{"compound": "LiMgPdSn-type CrFeCoGe", "system": "biaxially strained by +1.6% in the (001) plane", "method": "DFT-LDA", "orbital moment of the most magnetic element [μB]": -0.006, "energy relative to the unstrained cell [meV/atom]": 2.038, "mean in-plane stress, positive in tension [GPa]": 1.803}
{"compound": "cubic TaRuCoGa", "space_group": "F4̄3m, no. 216", "method": "GGA-PBEsol", "orbital moment of the most magnetic element [μB]": 0.037}